| Compound | Symmetry | Theory | Mean distance from the Pt site to its 6 nearest neighbours [Å] |
|---|---|---|---|
| PtMoO₄ | P2/c | r2SCAN | 2.089 |